Calculated properties

Ba2Ge [Pnma], electrons by r2SCAN with spin–orbit coupling (remark: The undoped crystal's own electrons and holes change the coefficient by 10 μV/K or more up to 10¹⁸ per cm³ at 300 K, up to 10¹⁹ at 600 K and up to 10²⁰ at 900 K, and the second set's often at heavier doping and lower temperature too. Those values hang on the gap, and on giving electrons and holes the same relaxation time. r2SCAN usually makes a gap too narrow. HSE06 gives these bands a gap of 0.33 eV) → 300 K Seebeck coefficient when doped to 1e+18 carriers per cubic centimeter -318 μV K⁻¹, 300 K Seebeck coefficient when doped to 1e+19 carriers per cubic centimeter -170 μV K⁻¹, 300 K Seebeck coefficient when doped to 1e+20 carriers per cubic centimeter -59 μV K⁻¹
LuZrO3F [R-3m] by r2SCAN meta-GGA → energy relative to competing phases 49 meV/atom
Zn₃Cd₃S₂Te₄ [Cm, no. 8] by LC-ωPBE → calculated E_gap 5.9 eV
Zn₂Pt₂LaCa [P3̄m1, no. 164] by DFT (PBEsol) (remark: without LO-TO splitting) → ω_max(Γ) 206 1/cm
BiNiNO [P4/nmm, no. 129] by r2SCAN meta-GGA → lattice constant a 3.767 Å, lattice parameter c 7.588 Å, mass density 9.182 g/cm³, mean nearest-neighbour distance 2.130 Å, shortest Bi–neighbor distance in the first coordination shell 2.301 Å, longest Bi bond length in the first coordination shell 2.301 Å
RuTaO4 [I41md] by r2SCAN meta-GGA → magnetic moment per atom 0.2 μB/atom
MgGa2S4 [P-42m] by PBEsol+D3 → E_form -1.0 eV atom⁻¹
Ga₁₆Co₃La₄ [P4/mmm, no. 123] by r2SCAN meta-GGA → absorption cross section per unit volume of a small sphere in water from 400 to 700 nm 10 μm²/μm³, absorption cross section per unit volume of a small sphere in water from 700 to 1350 nm 3.0 μm²/μm³
Rb₂H₂S [C2/c, no. 15], on the lattice of K2H2S by DFT (PBEsol) → lowest zone-center optical phonon frequency (negative if imaginary) -29.97 1/cm, mean electronic dielectric constant ε∞ 3.705, direction-averaged n(0) 1.925
cubic Laves phase Al₂Gd by optB88-vdW → bulk modulus 75 GPa [measured: bulk modulus 78 GPa]
Cu₂FeMnTe₄ [P4̄2m, no. 111] by AM05 (remark: not the ground state; doubtful: it includes the strain energy of another functional's geometry) → energy relative to the composition-weighted average of MnCu₃Te₄ and MnFe₃Te₄ in their P4̄3m forms -14.54 meV/atom
YRuBN [P4/nmm] by r2SCAN meta-GGA → absorption cross section per unit volume of a small sphere in water from 400 to 700 nm 23 μm²/μm³, absorption cross section per unit volume of a small sphere in water from 700 to 1350 nm 5.0 μm²/μm³
IrCaGe₃ [I4mm, no. 107] by r2SCAN meta-GGA → EPC constant λ 0.49, share of the total EPC constant due to the three lowest-frequency phonon branches 39 %, superconducting critical temperature Tc 0.88 K, superconducting Tc from anisotropic theory 0.90 K, McMillan Tc 1.0 K, critical temperature Tc estimated with the Allen–Dynes equation 1.0 K
ScTaIr2 [Pm] by r2SCAN meta-GGA → Sc 3d electron count per atom (filled states) 1.9, occupied Sc 3d band center relative to the Fermi level -2.87 eV, Ta 5d electron count per atom (filled states) 3.9, occupied Ta 5d band center relative to the Fermi level -3.09 eV, Ir 5d electron count per atom (filled states) 8.0, occupied Ir 5d band center relative to the Fermi level -3.21 eV
Sr18Ni13O42 [P1] by HSE06 hybrid DFT → magnitude of the largest Ni magnetic moment within atomic spheres 2.02 μB, magnitude of the largest O magnetic moment within atomic spheres 0.20 μB
PrCsS₂ [R3̄m, no. 166], at 300 K by r2SCAN+rVV10 → Λ_median of heat-carrying phonons 20 nm, median speed of heat-carrying phonons 2.0 km s⁻¹, τ_median of heat-conducting phonons 12 ps
Cs2KU2Si4O14 [P2/m] by HSE06 hybrid DFT → magnitude of the largest U magnetic moment within atomic spheres 1.69 μB
RbH2Cl [Pmmn] by r2SCAN meta-GGA → band gap Eg neglecting spin-orbit coupling (r2SCAN) 6.08 eV
InMnSc₂C [P4/mmm, no. 123] by r2SCAN meta-GGA → magnetic moment per atom 0.0 μB/atom
In0.1875Ga0.8125N/Al0.75Ga0.25N on GaN(0001) by HSE06 with spin–orbit coupling → ΔEc (Al₀.₇₅Ga₀.₂₅N relative to In₀.₁₈₇₅Ga₀.₈₁₂₅N) 1.450 eV, calculated bandgap of In₀.₁₈₇₅Ga₀.₈₁₂₅N 2.385 eV, calculated bandgap of Al₀.₇₅Ga₀.₂₅N 4.544 eV
AuLa₃N₃ [P4/mmm, no. 123], +2.25% uniaxial strain along [100] by r2SCAN meta-GGA → DOS near EF (about ±0.2 eV) 0.256 states/eV per atom, strain energy per atom 4.432 meV/atom, uniaxial stress (tension positive) 3.445 GPa
AlCrSi [Fdd2, no. 43] by r2SCAN meta-GGA → minimum Cr–Si interatomic distance 2.48 Å, minimum Cr–Al interatomic distance 2.49 Å
AgRh2Se4 [Fd-3m] by r2SCAN meta-GGA → N(EF) 0.74 per eV per atom
IrBa₆P₂I₃ [C2/m, no. 12] by r2SCAN+rVV10 → E_hull 0.0 meV/atom, cohesive energy per atom 4.17 eV atom⁻¹, mass density 5.23 g/cm³, SOC-corrected formation energy -1.445 eV atom⁻¹
MnTlNa₂O₄ [P2/m, no. 10] by HSE06 hybrid DFT → magnitude of the largest Mn magnetic moment within atomic spheres 3.38 μB
Be₄CdS₂Se₃ [Imm2, no. 44] by DFT-LDA → atomic volume 17 Å³ per atom
VMo [Cmmm] by r2SCAN meta-GGA → ε2 at 0.5 eV excluding the intraband (Drude) term 55, ε2 at 0.75 eV excluding the intraband (Drude) term 42, ε2 at 1 eV excluding the intraband (Drude) term 33, ε2 at 1.25 eV excluding the intraband (Drude) term 35, ε2 at 1.5 eV excluding the intraband (Drude) term 35, ε2 at 2 eV excluding the intraband (Drude) term 26
Pb2Se5 [P1] by r2SCAN+rVV10 → pressure coefficient of the band gap dE_g/dP -18.7 meV/GPa, calculated derivative of the band gap with respect to ln V 0.56 eV, calculated hydrostatic deformation potential of the lowest direct gap (dE/d ln V) 1.86 eV, bulk modulus 29.8 GPa
InSbSe₂ [R3̄m, no. 166] by vdW-DF3-opt1 → atomic volume 27 Å³ per atom
Bi₂AuSr [Cmcm, no. 63] by r2SCAN+rVV10 → real part of the dielectric constant at a wavelength of 633 nm 2.3, absorptive part ε2 of the complex permittivity for 633 nm light 19
Y2OIBr [C2/m] by r2SCAN+D3(BJ) → lattice constant a 20.64 Å, b 3.956 Å, lattice parameter c 6.733 Å, mass density 4.851 g/cm³, mean nearest-neighbour distance 2.531 Å, cell angle beta (conventional cell) 93.92 degrees
Zn₄CdTe₄Se [Imm2, no. 44], electron transport by r2SCAN with spin–orbit coupling → 900 K Seebeck coefficient when doped to 1e+18 carriers per cubic centimeter -368 μV K⁻¹, 900 K Seebeck coefficient when doped to 1e+19 carriers per cubic centimeter -186 μV K⁻¹, 900 K Seebeck coefficient when doped to 1e+20 carriers per cubic centimeter -89 μV K⁻¹